Computed values

orthorhombic BaCu2O3 (barium copper oxide) [Cmmm, no. 65], at 600 K by r²SCAN -> lattice contribution to the thermal conductivity 3.2 W/(m K), lattice thermal conductivity κl in the absence of isotopic disorder 3.2 W/(m K), κ_lat (grain size 100 nm) 2.5 W/(m K), lattice thermal diffusivity αL 1.2 mm²/s, CV 2.65 MJ/(m³ K), heat-capacity-weighted phonon–phonon linewidth in per cent of frequency 6.2
orthorhombic arsenic pentoxide, tungsten on the arsenic site (W_As), site 4a at 0.12 0.65 0.9 by r²SCAN with HSE06 band edges (remark: further charges may be stable) -> PL FWHM (300 K, hole capture, initial charge 0) 0.65 eV
monoclinic Rb2TiI4Br2 [C2/m, no. 12] by r²SCAN+rVV10 -> effective mass of electrons along the crystallographic b axis 1.1 m_e, electron m* at 15° relative to the c axis 15 m_e, effective electron mass at 15° to the a* axis 33 m_e
orthorhombic Sr2TeO5 [Cmcm, no. 63] by r²SCAN -> electron m* (∥ a) 0.46 m_e, electron effective mass along c 0.61 m_e, effective mass of electrons along the crystallographic b axis 0.86 m_e
hexagonal LuZn3N3 (lutetium zinc nitride) [P63/mmc, no. 194], neutral missing zinc atom (v_Zn), Zn-rich by r²SCAN -> ΔEf 1.83 eV
monoclinic Ag2CdSiS4 [Pc, no. 7], temperature: 600, bands: hse06, carriers: electrons, doping: 19 by perturbation theory (r²SCAN) -> ion-clamped dielectric constant passed to AMSET 5.8
MgSi0.625Ge0.375N2 [Pna21, no. 33], random mixed crystal by HSE -> calculated Eg (with SOC) 5.03 eV, calculated minimum direct band gap 5.31 eV, calculated bandgap bowing coefficient b 0.32 eV
ScZn2 [P63/mmc] by r²SCAN -> electron-phonon coupling strength 0.46, Σλ_ν/λ for the three lowest phonon branches (ν = 1–3) 12 %, Tc 0.80 K, Tc (anisotropic) 0.91 K, Tc (McMillan) 0.89 K, Tc (Allen-Dynes) 0.91 K
Na2UO2Cl4 [C2/m] by r²SCAN+rVV10 -> energy spacing of the two uppermost valence bands 0.00 eV
tetragonal Ac4GeSe3 [I4/mmm, no. 139] by r²SCAN+rVV10 -> ΔEf -1.94 eV/atom
Hg3S2F2 [I213] by HSE -> calculated minimum direct band gap 3.39 eV, calculated Eg (with SOC) 3.24 eV, calculated direct band gap with SOC 3.40 eV
orthorhombic Ca4Ga3Si (calcium gallium silicide) [Pmm2, no. 25] by r²SCAN -> modulus of rigidity 29.0 GPa, Young's modulus E 71.4 GPa, Poisson's ratio 0.23, theoretical density 3.21 g/cm3, incompressibility K 43.7 GPa, Ranganathan–Ostoja-Starzewski anisotropy index 0.37
Sn3Ge2 [Imma] by GGA-PBEsol -> B0 49 GPa
TiAl3-type TaPd3, at 600 K by r²SCAN (remark: metallic, and in good metals electrons carry most of the heat; by r2SCAN, their part is 74 W/(m K) at 300 K; the lattice part leaves out scattering by electrons, so may be too high) -> κ_lat (a axis) 5.2 W/(m K), κL,b 5.2 W/(m K), lattice thermal conductivity along the c axis 4.5 W/(m K)
tetragonal La10Sn4O3 (lanthanum tin oxide) [I4/mmm, no. 139] by r²SCAN -> absorption cross section per unit volume of a small sphere in water from 400 to 700 nm 20 μm²/μm³, absorption cross section per unit volume of a small sphere in water from 700 to 1350 nm 8.7 μm²/μm³
HfTeSe [C2/m], at 300 K by r²SCAN+rVV10 -> lattice contribution to the thermal conductivity 5.6 W/(m K), lattice thermal conductivity κl in the absence of isotopic disorder 5.6 W/(m K), κ_lat (grain size 100 nm) 3.3 W/(m K), lattice thermal diffusivity αL 4.0 mm²/s, CV 1.41 MJ/(m³ K), heat-capacity-weighted phonon–phonon linewidth in per cent of frequency 1.3